Crystal; Space group; Functional; Result
V₂PdAg; P4/mmm; PBEsol; average volume per atom 14.1 Å3/atom
NaTl₃VCl₆; R3̄m; r2SCAN+U+rVV10; "mean Bader basin volume V_Bader of Na 8.8 Å3; mean Bader basin volume V_Bader of Tl 34.0 Å3; mean Bader basin volume V_Bader of V 11.3 Å3; mean Bader basin volume V_Bader of Cl 31.8 Å3"